Simulation summary

monoclinic SrLaPt2 (space group P21/m) was studied in r2SCAN, where its interband contribution to ε2 at 3 eV equals 15 and its interband contribution to ε2 at 5 eV equals 6.5.
Within r2SCAN+rVV10, BaGaBi3 (space group Pmn21) is found to have an interband contribution to ε2 at 0.5 eV of 62, an interband contribution to ε2 at 0.75 eV of 59, an interband contribution to ε2 at 1 eV of 37, an interband contribution to ε2 at 1.25 eV of 30, an interband contribution to ε2 at 1.5 eV of 26 and an interband contribution to ε2 at 2 eV of 15.
Within r2SCAN, hexagonal ZrNiIn (space group P-62m) is found to have an interband contribution to ε2 at 0.5 eV of 14, an interband contribution to ε2 at 0.75 eV of 34, an interband contribution to ε2 at 1 eV of 25, an interband contribution to ε2 at 1.25 eV of 28, an interband contribution to ε2 at 1.5 eV of 25 and an interband contribution to ε2 at 2 eV of 29.
Pd6InGa (space group P4/mmm) was studied in r2SCAN, where its interband contribution to ε2 at 0.5 eV equals 43, its interband contribution to ε2 at 0.75 eV equals 27, its interband contribution to ε2 at 1 eV equals 24, its interband contribution to ε2 at 1.25 eV equals 24, its interband contribution to ε2 at 1.5 eV equals 28 and its interband contribution to ε2 at 2 eV equals 32.
LaPt2Zn5 (space group Immm) was studied in r2SCAN, where its interband contribution to ε2 at 3 eV equals 7.9 and its interband contribution to ε2 at 5 eV equals 5.7.
orthorhombic PtBi2Te (space group Pnma) was studied in r2SCAN+rVV10, where its interband contribution to ε2 at 3 eV equals 17 and its interband contribution to ε2 at 5 eV equals 7.1.
Within r2SCAN, Heusler Pd2MnGe is found to have an interband contribution to ε2 at 3 eV of 10 and an interband contribution to ε2 at 5 eV of 8.3.
Within r2SCAN, Ba2Mg4Ge3Si (space group P-4m2) is found to have an interband contribution to ε2 at 3 eV of 19 and an interband contribution to ε2 at 5 eV of 5.7.
cubic Ca4Sb3 (space group I-43d) was studied in r2SCAN+rVV10, where its interband contribution to ε2 at 3 eV equals 13 and its interband contribution to ε2 at 5 eV equals 10.
Within r2SCAN, tetragonal Sr2Cu3AgSb4 (space group P-4m2) is found to have an interband contribution to ε2 at 3 eV of 17 and an interband contribution to ε2 at 5 eV of 7.0.
tetragonal Pd15InSn4 (space group P4/mmm) was studied in r2SCAN, where its interband contribution to ε2 at 0.5 eV equals 43, its interband contribution to ε2 at 0.75 eV equals 32, its interband contribution to ε2 at 1 eV equals 33, its interband contribution to ε2 at 1.25 eV equals 51, its interband contribution to ε2 at 1.5 eV equals 50 and its interband contribution to ε2 at 2 eV equals 31.
Within r2SCAN, Ag6AuBi (space group P-6m2) is found to have an interband contribution to ε2 at 0.5 eV of 98, an interband contribution to ε2 at 0.75 eV of 95, an interband contribution to ε2 at 1 eV of 40, an interband contribution to ε2 at 1.25 eV of 37, an interband contribution to ε2 at 1.5 eV of 31 and an interband contribution to ε2 at 2 eV of 13.
Within r2SCAN, TaW (space group Pm-3m) is found to have an interband contribution to ε2 at 0.5 eV of 16, an interband contribution to ε2 at 0.75 eV of 16, an interband contribution to ε2 at 1 eV of 19, an interband contribution to ε2 at 1.25 eV of 21, an interband contribution to ε2 at 1.5 eV of 22 and an interband contribution to ε2 at 2 eV of 14.
Within r2SCAN+rVV10, rhombohedral BaCaPtAl (space group R3m) is found to have an interband contribution to ε2 at 0.5 eV of 59, an interband contribution to ε2 at 0.75 eV of 43, an interband contribution to ε2 at 1 eV of 23, an interband contribution to ε2 at 1.25 eV of 21, an interband contribution to ε2 at 1.5 eV of 16 and an interband contribution to ε2 at 2 eV of 8.2.
orthorhombic La3Au2Zn3 (space group Cmcm) was studied in r2SCAN, where its interband contribution to ε2 at 3 eV equals 7.2 and its interband contribution to ε2 at 5 eV equals 7.4.
orthorhombic Ca4ZnGa3 (space group Pmm2) was studied in r2SCAN, where its interband contribution to ε2 at 0.5 eV equals 36, its interband contribution to ε2 at 0.75 eV equals 21, its interband contribution to ε2 at 1 eV equals 26, its interband contribution to ε2 at 1.25 eV equals 29, its interband contribution to ε2 at 1.5 eV equals 20 and its interband contribution to ε2 at 2 eV equals 13.